With HSE12s, we obtain for BaCuGe3 [I4mm, #107] a unit cell volume of 213.7 Å³ and a number of formula units Z of 2.
With r2SCAN, we obtain for Sr2CoN2 [I4/mmm, #139] a cell volume V (10 atoms) of 185.5 Å³.
With vdW-DF-cx, we obtain for NbO2I [Ama2, #40] a volume of the unit cell of 305.9 Å³, a number of atoms in the cell of 16 and a volume per atom of 19.12 Å³.
Calculations on MnIrB [P-62m, #189] with r2SCAN yield a cell volume V of 102.7 Å³, a number of formula units Z of 3 and a volume per atom of 11.41 Å³.
Calculations on TiCu2 [Cmcm, #63] with LDA yield a conventional cell volume (12 atoms) of 148.2 Å³.
Calculations on Cs2TlInF6 [Fm-3m, #225] with LDA yield a volume of the conventional unit cell of 783.6 Å³ and a number of atoms in the cell of 40.
Calculations on R8 Ge with r2SCAN yield a unit cell volume (hexagonal axes, 24 atoms) of 500.9 Å³ and a volume per atom of 20.87 Å³.
With PBEsol, we obtain for ZrCo6Ge3Si3 [P-6m2] a cell volume of 159.6 Å³, a number of atoms in the cell of 13 and a volume per atom of 12.28 Å³.
Calculations on BaLa7As6S2 [Pmmm] with r²SCAN+rVV10 yield a cell volume (32 atoms) of 935.7 Å³.
With PBE+D3(BJ), we obtain for WMoS4 [Pm] a unit cell volume of 103.7 Å³ and a number of formula units Z of 1.
With WC, we obtain for Cu2S [Pn-3m, #224] a cell volume V of 117.4 Å³ and a number of atoms in the cell of 6.
With PET-MAD-S 1.6 (machine-learned potential), we obtain for Hg8Ge [I4/mmm] a unit-cell volume of 446.0 Å³ and a number of atoms in the cell of 18.